trigonal AgCu₄Ir in P3m1, trigonal / HSE06 / unit-cell volume (Z = 1) 80.47 Å³
CsVO3 in Pbcm / r2SCAN+D4 / unit cell volume (Z = 4) 382.0 Å³
cubic Mo₆SiAs in Pm3̄, cubic / BLYP / unit-cell volume 125.9 Å³ / number of atoms in the cell 8
monoclinic Ga₂AlInP₃Sb in Pm, monoclinic / r²SCAN / unit cell volume 189.3 Å³ / number of atoms in the cell 8
cubic lithium sulphide / PBE / conventional cell volume (Z = 4) 185.3 Å³
trigonal Cs₃SbS₂F₄ in P3m1, trigonal / r2SCAN+rVV10 / volume of the unit cell (20 atoms) 546.6 Å³
CaLaAgSe3 in P21/m / HSE06 / conventional cell volume (Z = 2) 326.1 Å³ / volume per atom 27.17 Å³
orthorhombic Ni₂GeSi in Pmn2₁, orthorhombic / r²SCAN / unit cell volume 100.7 Å³ / number of formula units Z 2 / volume per atom 12.59 Å³
tetragonal Ag₂CaBaTe₂F₂ in P4mm, tetragonal / SevenNet-l3i5 (machine-learned potential) / unit cell volume 189.8 Å³ / number of formula units Z 1 / volume per atom 23.73 Å³
trigonal Bi₂KRb₂Cl₉ in P321, trigonal / r2SCAN+rVV10 / conventional cell volume 449.3 Å³ / number of formula units Z 1
hexagonal CuBa₂LiAs₂ in P6̄m2, hexagonal / r²SCAN / unit cell volume 157.8 Å³ / number of formula units Z 1
tetragonal GaAlP₂ in P4̄m2, tetragonal / GFN1-xTB (tight binding) / cell volume 87.69 Å³ / number of atoms in the cell 4